DFT results

Formula & System & Functional & Remark & Result \\
\hline
amorphous O0.6667Sn0.3333 & Br replacing O, site-averaged, EF at the VBM, chemical potentials from solid Br2 and O2 molecules & r2SCAN meta-GGA & the same calculation in HSE06 failed its lab check; a learned potential made the glass & formation energy (charge +1) 2.20 eV \\
amorphous Si–N (42.9 at.% Si and 57.1 at.% N) & Ce replacing Si, site-mean value, Fermi energy at the valence band edge, chemical potentials set by face-centered cubic cerium and by elemental silicon & r2SCAN meta-GGA & the same calculation in HSE06 failed its lab check in oxides; a learned potential made the glass & formation energy (charge +1) 0.46 eV; formation energy (charge 0) 0.51 eV; formation energy (charge -1) 2.31 eV \\